Formula & Symmetry & System & Theory & Result \\
\hline
Sr$_2$Ir$_3$AgGa$_4$ & C222 & substitutional aluminum on the gallium site (site 3 of 3), 1 in 12 & DFT-PBEsol & density of states within about 0.4 eV of the Fermi energy 0.466 states/eV per atom \\
YAgGa$_2$Al & F222 & - & vdW-DF3-opt2 & density of states within about 0.4 eV of the Fermi energy 0.237 states/eV per atom \\
Sc$_3$CoAu$_2$ & P4/mmm & neutral gold-on-scandium antisite (14-fold site), 24-atom cell & hybrid DFT (HSE06) & density of states within about 0.4 eV of the Fermi energy 0.397 states/eV per atom; spin polarization near the Fermi level 17.15 %; M$_{tot}$ per cell 1.735 Bohr magnetons; largest on-site spin moment 1.650 Bohr magnetons \\
La$_2$PtAuGa$_4$Al$_8$ & I4/mmm & - & vdW-DF3-opt1 & density of states within about 0.4 eV of the Fermi energy 0.243 states/eV per atom \\
MgScPd$_6$ & P4/mmm & - & optB86b-vdW & density of states within about 0.4 eV of the Fermi energy 0.846 states/eV per atom \\
CoPtIr$_2$Ge$_2$Si$_6$ & Pm & -3% biaxial strain in the (001) plane, other dimensions held & DFT (r2SCAN) & density of states within about 0.4 eV of the Fermi energy 0.245 states/eV per atom; mean in-plane stress (negative in compression) -12.75 GPa \\
Ca2MgRuO6 & C2/m & neutral Ru vacancy, 40-atom cell & DFT (r2SCAN) & density of states within about 0.4 eV of the Fermi energy 0.267 states/eV per atom; M$_{tot}$ per cell 0.000 Bohr magnetons; largest on-site spin moment 0.796 Bohr magnetons \\
Nb4VW3Al4 & P2/m & - & SCAN & density of states within about 0.4 eV of the Fermi energy 0.671 states/eV per atom \\
ordered Zr$_{0.5}$Ti$_{2.5}$S$_4$ & Cmmm & -3% uniaxial strain along [001] & BEEF-vdW & density of states within about 0.4 eV of the Fermi energy 0.771 states/eV per atom \\
iron monoaluminide & Pm$\bar{3}$m & substitutional antimony on the aluminum site, 1 in 16 & TM & density of states within about 0.4 eV of the Fermi energy 1.072 states/eV per atom; spin polarization near the Fermi level -52.24 %; M$_{tot}$ per cell 8.027 Bohr magnetons; largest on-site spin moment 0.863 Bohr magnetons \\
Y$_5$Ti$_3$N$_8$ & R$\bar{3}$m & -0.8% uniaxial strain along [1-100] & DFT (r2SCAN) & density of states within about 0.4 eV of the Fermi energy 0.274 states/eV per atom; strain energy per atom 0.855 meV per atom; σ (uniaxial, tension positive) -2.783 GPa \\
VMo$_3$Ga$_2$C$_2$ & P3m1 & neutral molybdenum-on-vanadium antisite, 32-atom cell & OFR2 & density of states within about 0.4 eV of the Fermi energy 0.600 states/eV per atom \\
Cr$_3$Hf$_2$Ta$_3$C$_8$ & P2/m & - & hybrid DFT (HSE06) & density of states within about 0.4 eV of the Fermi energy 0.175 states/eV per atom; spin polarization near the Fermi level 29.46 %; largest on-site spin moment 2.438 Bohr magnetons \\
TiAu2 & I4/mmm & Mg substituting for Ti, 11.1% Mg & r2SCAN+D3(BJ)-ATM & density of states within about 0.4 eV of the Fermi energy 0.489 states/eV per atom; spin polarization near the Fermi level 25.91 %; M$_{tot}$ per cell 2.614 Bohr magnetons; largest on-site spin moment 0.567 Bohr magnetons \\
WRh3 & P63/mmc & Zn substituting for Rh, 1 in 18 & DFT (r2SCAN) & density of states within about 0.4 eV of the Fermi energy 0.650 states/eV per atom \\
ReMoS$_2$SeTe & P3m1 & 1 + 1 superlattice & r2SCAN+D3(BJ) & density of states within about 0.4 eV of the Fermi energy 0.347 states/eV per atom \\